r2SCAN+rVV10 run on Ga2O3–ZnO–In2O3 glass (28.1 mol% Ga2O3, 56.1 mol% ZnO, 15.8 mol% In2O3) (remark: a learned potential made the glass) finished: vibrational entropy (300 K) = 2.62 k_B per atom, energy of zero-point motion = 63.5 meV per atom
PBEsol+DMFT run on cubic TiFe4Ir (F-43m) finished: γ = 114.30 mJ/(mol K²)